Simulation summary

MgZnS2 (P-4m2) by r2SCAN, harmonic => first phonon band gap edge ratio from r2SCAN (upper/lower, 1 when there is no gap) 1.06, r2SCAN-calculated energy of zero-point motion 43.0 meV/atom, r²SCAN-calculated S_vib at 298 K 109.2 J/(mol K)
RhIrZnIn (F-43m) by r2SCAN => E_hull 35 meV/atom, cohesion energy 4.45 eV atom⁻¹, Fermi-level density of states 0.28 per eV per atom, band-structure Sommerfeld coefficient γ_band 2.60 mJ/(mol K²), density ρ 13.11 g cm⁻³, ΔEf with SOC -0.333 eV atom⁻¹
Ta3Mn2Fe (P4/mmm) by r2SCAN => E_hull 26 meV/atom, cohesion energy 5.92 eV atom⁻¹, Fermi-level density of states 0.57 per eV per atom, band-structure Sommerfeld coefficient γ_band 8.10 mJ/(mol K²), density ρ 13.84 g cm⁻³, ΔEf with SOC -0.107 eV atom⁻¹
Y3Mg2Ru (Cmmm) by r2SCAN => E_hull 11 meV/atom, cohesion energy 3.90 eV atom⁻¹, Fermi-level density of states 0.50 per eV per atom, band-structure Sommerfeld coefficient γ_band 7.02 mJ/(mol K²), density ρ 4.63 g cm⁻³
V2RhPd (P4/mmm) by r2SCAN => E_hull 52 meV/atom, cohesion energy 5.04 eV atom⁻¹, Fermi-level density of states 0.67 per eV per atom, band-structure Sommerfeld coefficient γ_band 6.32 mJ/(mol K²), density ρ 9.33 g cm⁻³
CdGaSbSe (R3m) by PET-OMAD-S (machine-learned potential) => lowest optical-branch frequency at the BZ center (negative for an imaginary mode) 37.34 cm-1, average linear thermal expansion coefficient at 300 K 7.059 ppm/K, linear thermal expansivity normal to the c-axis at 300 K 9.428 ppm/K, CTE ∥ c at 300 K 2.323 ppm/K, average Grüneisen parameter at 300 K 0.731, isobaric heat capacity at 300 K 96.24 J/(mol K)
Ti3Cu4Sn4 (I-42m) by r2SCAN, harmonic => first phonon band gap edge ratio from r2SCAN (upper/lower, 1 when there is no gap) 1.14, r2SCAN-calculated energy of zero-point motion 32.3 meV/atom, r²SCAN-calculated S_vib at 298 K 355 J/(mol K)
NiAs-type NbS (P63/mmc) by PBEsol+DMFT => Sommerfeld coefficient γ 3.630 mJ/(mol K²)
LaNbF7 (P21/c) by PET-MAD, harmonic, on a structure that the potential relaxed and DFT didn't => upper edge divided by lower edge of the lowest-frequency gap in the phonon spectrum computed with a machine-learning force field (1 without a gap) 1, vibrational zero-point energy calculated with a machine learning force field 50.6 meV/atom, vibrational contribution to the entropy at T = 298 K (ML potential) 216.9 J/(mol K)
MoNi4 (C2/m) by PBEsol+DMFT => Sommerfeld coefficient γ 63.10 mJ/(mol K²)
Fe3Ni2Pd (Cmmm) by r2SCAN => E_hull 25 meV/atom, cohesion energy 4.65 eV atom⁻¹, Fermi-level density of states 0.55 per eV per atom, band-structure Sommerfeld coefficient γ_band 7.86 mJ/(mol K²), density ρ 9.01 g cm⁻³
BaNi3P2 (C2/m) by PBEsol+DMFT => Sommerfeld coefficient γ 12.348 mJ/(mol K²)
SrCa2WN4 (Pmn21) by r2SCAN => lattice vibrational entropy at 50 K 16.0 J/(mol K), lattice vibrational entropy at 100 K 51.2 J/(mol K), lattice vibrational entropy at 200 K 120.0 J/(mol K), lattice vibrational entropy at 298 K 176.8 J/(mol K), lattice vibrational entropy at 600 K 296.8 J/(mol K), lattice vibrational entropy at 1000 K 393.6 J/(mol K)
LiCeCu2P2 (P-3m1) by r2SCAN => E_hull 0.0 meV/atom, cohesion energy 4.25 eV atom⁻¹, Fermi-level density of states 0.26 per eV per atom, band-structure Sommerfeld coefficient γ_band 3.60 mJ/(mol K²), density ρ 5.89 g cm⁻³
amorphous Sb24Te44Se32 by r2SCAN+rVV10 (remark: a learned potential made the glass) => S_vib(300 K) 5.86 k_B per atom, vibrational zero-point energy 18.8 meV/atom
ZrPdAgSn (F-43m) by PBEsol+DMFT => Sommerfeld coefficient γ 3.320 mJ/(mol K²)